At the r²SCAN+rVV10 level, NaHg2GaCl4 in P1 shows an energy above the convex hull of 102 meV atom⁻¹, a crystal binding energy relative to isolated atoms of 2.53 eV atom⁻¹, a density ρ of 4.75 g/cm³ and a spin-orbit-corrected formation energy per atom of -1.145 eV atom⁻¹.
According to r²SCAN with spin–orbit coupling, holes in Zn2SnGeN4 in I-4 (remark: The undoped crystal's own electrons and holes change the coefficient by 10 μV/K or more up to 10¹⁸ per cm³ at 900 K, and the second set's often at heavier doping and lower temperature too. Those values hang on the gap, and on giving electrons and holes the same relaxation time. r2SCAN usually makes a gap too narrow. HSE06 gives these bands a gap of 2.03 eV) has a Seebeck coefficient at 600 K and a carrier concentration of 1e+18 cm⁻³ of 750 μV/K, a Seebeck coefficient at 600 K and a carrier concentration of 1e+19 cm⁻³ of 552 μV/K, a Seebeck coefficient at 600 K and a carrier concentration of 1e+20 cm⁻³ of 354 μV/K and a Seebeck coefficient at 600 K and a carrier concentration of 1e+21 cm⁻³ of 168 μV/K.
According to PBEsol with spin–orbit coupling, Y2Au in Pnma has a resistivity at 300 K with current parallel to a of 91 μΩ-cm, a resistivity ρb at T = 300 K of 98 μΩ-cm and a ρ (I ∥ c) at 300 K of 140 μΩ-cm.
According to PET-MAD-S 1.6 (machine-learned potential), Rb2Na2SeTe in P4mm (remark: without LO-TO splitting) has a top zone-centre optical mode of 194 cm⁻¹.
At the r²SCAN with HSE06 band edges level, the La vacancy in orthorhombic LaScO3 shows a triple donor level (+2/+3) above Ev of 0.15 eV, a triple donor level (+2/+3) below Ec of 5.70 eV, a double donor level (+1/+2) above Ev of 0.77 eV, a double donor level (+1/+2) below Ec of 5.08 eV, a transition level (-2/+1) above Ev of 1.16 eV and a transition level (-2/+1) below Ec of 4.69 eV.
At the r²SCAN+U level, MnFe3(PO4)4 in Pmn2_1 shows a number of electrons in occupied 2p states per O atom of 5.1 and an occupied O 2p band centre relative to the VBM of -3.21 eV.
At the r²SCAN+rVV10 level, BaOs2F12 in P-1 shows an electric field gradient Vzz at Ba of 4.04 ×10²¹ V/m², a Ba-site field-gradient asymmetry parameter of 0.54, a magnitude of the Ba quadrupole coupling constant of 23.1 MHz and a highest Ba NQR frequency of 12.1 MHz.
According to r²SCAN+rVV10, Ba2AuN in R-3m has a mn* parallel to the (001) plane of 0.24 m₀ and an electron effective mass along c of 0.33 m₀.
At the r²SCAN level, MoZn in I4/mmm shows a Re(ε) at 633 nm of 5.6 and an Im(ε) at 633 nm of 24.
According to r²SCAN+rVV10, Au2Se in Pn-3m has a distance between the nearest gold and selenium atoms of 2.38 angstrom.
At the DFT-LDA level, TiNb2Ru5Al2 in P4/mmm shows a V/N of 14.1 Å³/atom.
According to r²SCAN with spin–orbit coupling, KNa2POS3 in Cm has a valence-band spin-splitting energy of 0.00 meV and a conduction-band spin splitting of 0.00 meV.